Task: estimate the r²SCAN result for YCuS2 (Pnma).
Answer: electron mass (along b) 0.37 m_e, electron mass (along c) 3.2 m_e and electron mass (along a) 4.6 m_e

Task: estimate the r2SCAN+rVV10 result for K2PuO2Cl4 (C2/m).
Answer: electron mass (along b) 4.7 m_e

Q: What does r2SCAN+rVV10 give for CsKNaSb (P-3m1)?
A: The electron mass (in the ab plane) is 0.18 m_e and the electron mass (along c) is 0.24 m_e.

Q: What does r²SCAN give for K2EuF6 (Immm)?
A: The electron mass (along a) is 8.6 m_e.

Task: estimate the r2SCAN+U result for BaHgNiF6 (P-31c).
Answer: electron mass (in the ab plane) 0.70 m_e and electron mass (along c) 0.87 m_e

Q: What does r²SCAN give for Ca2LuSbO6 (C2/m)?
A: The electron mass (along b) is 0.41 m_e, the electron mass (normal to the bc plane) is 0.44 m_e and the electron mass (along c) is 0.48 m_e.

Task: estimate the r2SCAN+U result for CuV5O12 (C2).
Answer: electron mass (along b) 1.8 m_e, electron mass (at 9° from the normal to the bc plane) 1.9 m_e and electron mass (at 9° from c) 16 m_e

Task: estimate the r2SCAN+rVV10 result for C10H10Li2O8S2 (P2_1/c).
Answer: electron mass (along b) 2.4 m_e and electron mass (along c) 7.1 m_e

Task: estimate the r²SCAN result for Na3Zn2SbO6 (C2/m).
Answer: electron mass (along a) 0.33 m_e, electron mass (along b) 0.33 m_e and electron mass (normal to the ab plane) 0.40 m_e

Task: estimate the r2SCAN+rVV10 result for FrFeS2 (C2/c).
Answer: electron mass (at 2° from c) 2.0 m_e, electron mass (at 2° from the normal to the bc plane) 8.5 m_e and electron mass (along b) 40 m_e

Q: What does r2SCAN+rVV10 give for RbBiGeS4 (P2_1/c)?
A: The electron mass (at 9° from a) is 0.38 m_e, the electron mass (along b) is 0.50 m_e and the electron mass (at 9° from the normal to the ab plane) is 3.8 m_e.

Q: What does r²SCAN give for bismuth antimonate (BiSbO4) (Cmcm)?
A: The electron mass (along c) is 0.43 m_e, the electron mass (along b) is 0.93 m_e and the electron mass (along a) is 1.9 m_e.

Task: estimate the r2SCAN+rVV10 result for 2H-MoS2 (P63/mmc).
Answer: electron mass (in the ab plane) 0.66 m_e and electron mass (along c) 0.72 m_e
Measurements on MoS2 (P63/mmc) find an electron mass of 0.85 m_e (approximate, electron-doped surface layer, density of order 1e13 cm-2, ARPES).

Task: estimate the r²SCAN result for palladium selenite (PdSeO3) (Pnma).
Answer: electron mass (along a) 0.55 m_e, electron mass (along c) 3.0 m_e and electron mass (along b) 3.2 m_e

Q: What does r²SCAN give for LiRhTiO4 (Imma)?
A: The electron mass (along a) is 1.3 m_e, the electron mass (along b) is 3.6 m_e and the electron mass (along c) is 9.7 m_e.

Q: What does r2SCAN+U give for MgNiO2 (R-3m)?
A: The electron mass (in the ab plane) is 2.6 m_e and the electron mass (along c) is 5.8 m_e.

Q: What does r²SCAN give for In3TaO7 (P-1)?
A: The electron mass (at 15° from a) is 0.27 m_e, the electron mass (at 19° from the normal to the ac plane) is 0.30 m_e and the electron mass (at 10° from the normal to the ab plane) is 0.36 m_e.

Q: What does r²SCAN give for DyMoO4Br (P-1)?
A: The electron mass (at 6° from [1−11]) is 1.5 m_e, the electron mass (at 16° from [110]) is 2.0 m_e and the electron mass (at 18° from [1−1−1]) is 2.1 m_e.

Q: What does r2SCAN+rVV10 give for BaMg2ZnSe4 (Cmcm)?
A: The electron mass (along a) is 0.34 m_e, the electron mass (along c) is 0.84 m_e and the electron mass (along b) is 0.98 m_e.

Task: estimate the r2SCAN+rVV10 result for Cs3La2CeTe6 (C2/m).
Answer: electron mass (along b) 13 m_e and electron mass (along a) 13 m_e

Task: estimate the r²SCAN result for orthorhombic bismuth trifluoride.
Answer: electron mass (along c) 2.0 m_e, electron mass (along a) 3.1 m_e and electron mass (along b) 5.5 m_e

Task: estimate the r2SCAN+rVV10 result for Ag2GeF8 (C2/m).
Answer: electron mass (along b) 2.8 m_e, electron mass (at 9° from c) 4.3 m_e and electron mass (at 9° from the normal to the bc plane) 12 m_e

Q: What does r2SCAN+U+rVV10 give for Cs2MgVCl6 (P-3m1)?
A: The electron mass (in the ab plane) is 6.0 m_e and the electron mass (along c) is 46 m_e.

Q: What does r2SCAN+rVV10 give for KSrVSe4 (P2_1/m)?
A: The electron mass (along b) is 0.86 m_e, the electron mass (at 4° from [10−1]) is 2.1 m_e and the electron mass (at 12° from [101]) is 3.9 m_e.

Q: What does r2SCAN+rVV10 give for ZnIn2Cl2F2 (C2/m)?
A: The electron mass (along b) is 0.26 m_e, the electron mass (at 9° from a) is 1.1 m_e and the electron mass (at 9° from the normal to the ab plane) is 5.0 m_e.

Q: What does r²SCAN give for Rb2YCu3F12 (C2)?
A: The electron mass (at 6° from the normal to the ab plane) is 8.9 m_e and the electron mass (at 6° from a) is 31 m_e.

Task: estimate the r²SCAN result for KBa4Ti5O14F (P4/mmm).
Answer: electron mass (in the ab plane) 0.62 m_e and electron mass (along c) 5.3 m_e

Task: estimate the r2SCAN+rVV10 result for CsRbGeI4 (I4mm).
Answer: electron mass (in the ab plane) 0.13 m_e and electron mass (along c) 16 m_e

Task: estimate the r2SCAN+rVV10 result for TaOBrCl2 (C2/m).
Answer: electron mass (along b) 0.83 m_e, electron mass (at 3° from the normal to the ab plane) 4.3 m_e and electron mass (at 3° from a) 16 m_e

Q: What does r2SCAN+U+rVV10 give for Cr3TeBr7 (P3m1)?
A: The electron mass (in the ab plane) is 1.2 m_e and the electron mass (along c) is 49 m_e.

Q: What does r²SCAN give for Sr2RhF7 (P2_1/c)?
A: The electron mass (at 2° from the normal to the bc plane) is 4.7 m_e, the electron mass (along b) is 11 m_e and the electron mass (at 2° from c) is 28 m_e.

Q: What does r²SCAN give for LuTiO3Br (C2/m)?
A: The electron mass (along b) is 2.5 m_e and the electron mass (at 7° from a) is 40 m_e.